Crystal; Space group; Theory; Result
La2Rh3Au; R-3m; MACE-MPA-0 (machine-learned potential); "elastic constant C44 24.00 GPa; Poisson's ratio (Hill average) 0.383; longitudinal speed of sound in a polycrystal 3.774 km/s; transverse speed of sound in a polycrystal 1.643 km/s; elastic Debye temperature 204.1 K"
Sr2Si3Al5; P-4m2; PET-MAD-S 1.6 (machine-learned potential); "elastic constant C44 35.56 GPa; Poisson's ratio (Hill average) 0.302; longitudinal speed of sound in a polycrystal 5.757 km/s; transverse speed of sound in a polycrystal 3.063 km/s; elastic Debye temperature 369.9 K"
MoIrRu3Ni3; P-4m2; MACE-MPA-0 (machine-learned potential); "elastic constant C44 151.5 GPa; Poisson's ratio (Hill average) 0.307; longitudinal speed of sound in a polycrystal 5.929 km/s; transverse speed of sound in a polycrystal 3.130 km/s; elastic Debye temperature 441.5 K"
Ti2RuPtBi2; I-42d; MACE-MPA-0 (machine-learned potential); "elastic constant C44 18.50 GPa; highest zone-centre vibration of the computed cell 204.1 cm⁻¹; Poisson's ratio (Hill average) 0.420; longitudinal speed of sound in a polycrystal 3.682 km/s; transverse speed of sound in a polycrystal 1.364 km/s; elastic Debye temperature 167.0 K"
Ba4GeP; P4/mmm; PET-OMat-S (machine-learned potential); "elastic constant C44 1.25 GPa; Poisson's ratio (Hill average) 0.398; longitudinal speed of sound in a polycrystal 2.656 km/s; transverse speed of sound in a polycrystal 1.093 km/s; elastic Debye temperature 106.5 K"
Mg2YNi2; I4/mmm; PET-OMat-S (machine-learned potential); "elastic constant C44 21.92 GPa; Poisson's ratio (Hill average) 0.354; longitudinal speed of sound in a polycrystal 4.689 km/s; transverse speed of sound in a polycrystal 2.232 km/s; elastic Debye temperature 283.6 K"
MgCdSi2As4; I-4; PET-MAD-S 1.6+D3(BJ) (machine-learned potential); "elastic constant C44 45.63 GPa; Poisson's ratio (Hill average) 0.283; longitudinal speed of sound in a polycrystal 4.959 km/s; transverse speed of sound in a polycrystal 2.726 km/s; elastic Debye temperature 316.8 K"
Cd2AuZn3; R-3m; MACE-MPA-0 (machine-learned potential); "elastic constant C44 28.71 GPa; Poisson's ratio (Hill average) 0.360; longitudinal speed of sound in a polycrystal 3.259 km/s; transverse speed of sound in a polycrystal 1.525 km/s; elastic Debye temperature 196.8 K"